{"formula": "BeCd₂O₃", "sg": "Cmc2₁, no. 36", "case": "aluminum replacing beryllium, under the most favorable growth conditions for the defect", "xc": "r2SCAN with HSE06 band edges", "remark": "further charges may be stable; Its formation energy is below zero at every Fermi level, so either the crystal takes up this defect in bulk, or a competing phase that would limit it isn't listed", "ΔH_f (E_F = E_VBM + E_g/2) [eV]": -1.45}
{"formula": "LaTaS4", "sg": "I41/amd", "xc": "r2SCAN and r2SCAN+rVV10", "remark": "has imaginary modes", "optical permittivity ε_opt": 5.74, "refractive index n": 2.40, "birefringence": 0.250, "reflectance in the transparent region below the gap": 0.169, "optical polarizability [Å³ per formula unit]": 24.6, "frequency of the highest polar LO mode [cm-1]": 472}
{"formula": "C₃Ge₄Si₃", "sg": "Cm, no. 8", "case": "neutral germanium vacancy (next to 1 Ge and 3 Si), 30-site supercell", "xc": "r²SCAN", "remark": "doubtful: the cell's symmetry or starting geometry may have kept it from a lower structure", "average nearest-neighbor outward relaxation at the defect site [Å]": -0.461, "largest displacement magnitude among host-lattice atoms [Å]": 1.000}
{"formula": "inverse Heusler GaMn₂Ni", "sg": "F-43m, no. 216", "xc": "r²SCAN", "ε_2 at 3 eV excluding the intraband (Drude) term": 19, "ε_2 at 5 eV excluding the intraband (Drude) term": 9.9}
{"formula": "Gd₄O₄Se₃", "sg": "Amm2, no. 38", "xc": "r²SCAN", "effective density of states in the valence band at 300 K [per cm³]": 2.5e+19, "VB1–VB2 splitting in the spin channel of the VBM [eV]": 0.14, "E_VBM − E_VBM(opposite spin) [eV]": 0.01}
{"formula": "Bi₂CoO₅", "sg": "C2/c, no. 15", "xc": "r2SCAN+U", "first-neighbor distance r(Co–O) [Å]": 1.81, "first-neighbor distance r(Bi–O) [Å]": 2.17}
{"formula": "amorphous As8S83Se9", "xc": "r2SCAN+rVV10", "remark": "a learned potential made the glass", "ρ [g/cm³]": 2.422, "elastic modulus [GPa]": 10.101, "average number of nearest neighbors per atom": 2.077, "average bond length [Å]": 2.136, "formation energy E_f [eV per atom]": 0.065}
{"formula": "CaS₃Sc₂", "sg": "P-3m1, no. 164", "xc": "r²SCAN", "absolute value of eQV_zz/h at the scandium nucleus [MHz]": 0.758, "highest Sc NQR frequency [MHz]": 0.162}
{"formula": "C₁₆H₁₂CoN₂O₆", "sg": "P2₁/c, no. 14", "xc": "r2SCAN+rVV10", "bulk modulus [GPa]": 24}
{"formula": "CeHg", "sg": "Pm-3m", "xc": "HSE06", "remark": "doubtful: it includes the strain energy of another functional's geometry", "ΔH_f [eV per atom]": -0.87}
{"formula": "full-Heusler Na₂SbTl", "xc": "r2SCAN+rVV10", "bulk modulus [GPa]": 29}
{"formula": "CrS₄Sb", "case": "freestanding sheet", "xc": "LDA", "remark": "not the ground state", "magnetic moment [Bohr magnetons per atom]": 0.43}
{"formula": "Sr2AcPaO6", "sg": "P21/c", "xc": "r2SCAN shifted to the HSE06 gap", "absorption threshold for vertical transitions at α = 1 μm⁻¹ [eV]": 6.10, "theoretical absorption threshold measured from the band-gap energy [eV]": 0.76, "absorption threshold for vertical transitions at α = 10 μm⁻¹ [eV]": 6.35, "direct optical absorption coefficient α at λ = 589 nm [per μm]": 0.00, "ideal solar cell efficiency for a 0.5 μm thick absorber with direct absorption only [%]": 0.0}
{"formula": "BiPS₄", "sg": "Ibca, no. 73", "case": "sulfur vacancy, 16f site at (0.1, 0.11, 0.5)", "xc": "HSE06", "remark": "further charges may be stable", "(2+/0) transition level above the valence band [eV]": 1.27, "(2+/0) transition level below the conduction band [eV]": 1.02}
{"formula": "Hf₃ScSi₄", "sg": "Pm, no. 6", "xc": "r²SCAN", "density of electronic states at ε_F [per eV per atom]": 0.41}
{"formula": "InSc₂Te₄", "sg": "Cmcm, no. 63", "xc": "r2SCAN+rVV10", "shear modulus [GPa]": 22.3, "Young's modulus E [GPa]": 57.9, "ν": 0.30, "mass density [g/cm³]": 5.79, "inverse volume compressibility [GPa]": 48.2, "universal anisotropy": 1.2}
{"formula": "BrCrTe", "sg": "P3m1, no. 156", "xc": "r2SCAN+rVV10", "theoretical VBM–CBM gap [eV]": 0.73}
{"formula": "NiP2TeO8", "sg": "P21/m", "xc": "r2SCAN+U", "electron effective mass along [010] [mₑ]": 16}
{"formula": "NaO₅PbV", "sg": "C2/c, no. 15", "xc": "r²SCAN", "EFG V_zz (V) [×10²¹ V/m²]": -2.16, "η_Q(V)": 0.68, "absolute value of eQV_zz/h at the vanadium nucleus [MHz]": 2.72, "highest V NQR frequency [MHz]": 0.555}
{"formula": "In₉Ir₄Mg₁₁", "sg": "Cmmm, no. 65", "xc": "r²SCAN", "first-neighbor distance r(Mg–Ir) [Å]": 2.68, "first-neighbor distance r(Ir–In) [Å]": 2.85, "first-neighbor distance r(Mg–In) [Å]": 2.94}
{"formula": "Al₈Sc₃Y", "sg": "R3m, no. 160", "xc": "r²SCAN", "cell volume per atom [Å3/atom]": 18.6}
{"formula": "HfS₄Se₂Sn₂", "sg": "P-3m1, no. 164", "xc": "MACE-MPA-0+D3(BJ) (machine-learned potential)", "C44 [GPa]": 8.79, "Poisson's ratio ν_H in the Hill approximation": 0.260}
{"formula": "LaS₈Ti₄", "sg": "R-3m, no. 166", "xc": "r²SCAN", "magnetic moment [Bohr magnetons per atom]": 0.02}
{"formula": "Ca₂Ga₂Ru", "sg": "Immm, no. 71", "xc": "r²SCAN", "absolute value of eQV_zz/h at the ruthenium nucleus [MHz]": 35.0, "highest Ru NQR frequency [MHz]": 9.99, "EFG V_zz (Ga) [×10²¹ V/m²]": -9.36, "η_Q(Ga)": 0.19, "absolute value of eQV_zz/h at the gallium nucleus [MHz]": 38.7, "highest Ga NQR frequency [MHz]": 19.5}
{"formula": "As₂C₂Hf₃Ta", "sg": "P3m1, no. 156", "xc": "r²SCAN", "small-sphere absorption in water over the 400–700 nm range [μm²/μm³]": 15, "small-sphere absorption in water over the 700–1350 nm range [μm²/μm³]": 5.6}
{"formula": "Ti3Ni5", "sg": "P4/mmm", "xc": "r²SCAN", "density of electronic states at ε_F [per eV per atom]": 0.55}
{"formula": "TlGdTe2", "sg": "R-3m", "xc": "r2SCAN + spin-orbit coupling", "orbital moment μ_L of Gd for spins parallel to the a axis [μB]": 0.022}
{"formula": "CoSc₅Sn₃", "sg": "P6₃/mcm, no. 193", "xc": "r²SCAN", "mass density [g/cm³]": 5.49, "energy relative to the most stable decomposition products [meV per atom]": 40, "atomisation energy per atom [eV per atom]": 4.48, "D(E_F) [per eV per atom]": 0.48}
{"formula": "CaNi4In6", "sg": "I-42m", "case": "(110) surface, no spin", "xc": "r²SCAN", "specific surface energy [J/m2]": 1.10}
{"formula": "NiTaTi", "sg": "Fddd, no. 70", "xc": "r²SCAN", "Bader volume averaged over Ti sites [Å^3]": 11.1, "Bader volume averaged over Ta sites [Å^3]": 18.6, "Bader volume averaged over Ni sites [Å^3]": 15.5}
{"formula": "Fe₃Mn", "sg": "P2/m, no. 10", "xc": "PBEsol", "magnetic moment [Bohr magnetons per atom]": 1.76}
{"formula": "Ca₃P₂Pd₄Sn₂", "sg": "P-3m1, no. 164", "xc": "r²SCAN", "hyperbolic bandwidth [eV]": 0.39, "mean interband ε″ (800–2500 nm)": 8.4}